At the r²SCAN level, La2Au3Sb [Pmm2] shows a cell volume V of 154.6 Å³, a number of formula units Z of 1 and a volume per atom of 25.77 Å³.
At the r²SCAN level, Sc3ZrC2Sb2 [#156] shows a unit cell volume of 143.9 Å³ and a number of atoms in the cell of 8.
According to r²SCAN, ScWB4 [#191] has a conventional cell volume (6 atoms) of 55.02 Å³.
At the r2SCAN+U level, RbCrReO6 [#5] shows a cell volume V (18 atoms) of 280.8 Å³.
At the SG4 level, TiCu4ZnAl2 [#123] shows a volume of the conventional unit cell (8 atoms) of 104.7 Å³.
According to PET-OMat-S (machine-learned potential), barium monosilicide [#63] has a conventional cell volume of 255.9 Å³ and a number of atoms in the cell of 8.
According to optB88-vdW, rhombohedral graphite (C) [R-3m] has a cell volume V (hexagonal axes, 6 atoms) of 52.56 Å³.
At the HSE level, W2Ti [#63] shows a unit cell volume of 190.2 Å³ and a number of atoms in the cell of 12.
At the MACE-MPA-0 (machine-learned potential) level, Mn2Co3Au3 [#115] shows a cell volume (Z = 1) of 116.1 Å³.
At the r²SCAN level, potassium blue bronze (K3Mo10O30) shows a unit cell volume (Z = 2) of 1222 Å³.
At the r²SCAN level, YZn2AlGa [#25] shows a volume of the conventional unit cell of 180.4 Å³ and a number of atoms in the cell of 10.
At the GGA-PBE level, rock-salt columbium carbide [#225] shows a cell volume V (Z = 4) of 90.06 Å³ and a volume per atom of 11.26 Å³.